DFT results

Q: What does GGA-PBE give for GaCaSiH in P3m1, no. 156?
A: The E_hull (compound itself excluded from the hull) is 32 meV/atom and the E_coh per atom is 3.22 eV per atom.

Q: What does rev-vdW-DF2 give for SnPbTe₂ in R3̄m, no. 166?
A: The density is 7.20 g cm⁻³ and the E_hull (compound itself excluded from the hull) is 5 meV/atom.